Calculated properties

KNi2Se2 in I4/mmm, No. 139 by HSE06 (remark: doubtful: it relaxed to a cell whose proportions differ from the given one's by over 8%) → conventional cell volume (Z = 2) 205.2 Å³